{"compound": "Mo2IrNi", "space_group": "#47", "method": "r2SCAN", "volume of the conventional unit cell [Å³]": 55.63, "number of atoms in the cell": 4}